{"compound": "AgHf2Mo", "space_group": "P4/mmm", "method": "PBEsol", "Debye temperature from elastic wave velocities [K]": 255.4}